{"formula": "AgGdTe2", "sg": "P-421m, No. 113", "xc": "PBEsol", "net magnetisation per formula unit [Bohr magnetons]": 0.00}
{"formula": "Cs8Mg3Sn(SeO4)8·24H2O", "sg": "P-1, No. 2", "xc": "r2SCAN", "magnetic moment [μB/formula unit]": 0.00}
{"formula": "Ag2HfI6", "sg": "Fdd2, No. 43", "xc": "r2SCAN+rVV10", "total spin moment per formula unit [μB]": 0.00}
{"formula": "CoCuNi2", "sg": "P3m1, No. 156", "xc": "PBE", "remark": "another spin order may be lower", "total spin moment per formula unit [μB]": 2.80}